compound & symmetry & method & volume of the unit cell [Å³] & number of atoms in the cell & volume per atom [Å³] \\
\hline
S4VW & #8 & PBE+D3(BJ) & 200.4 & 12 & 16.70 \\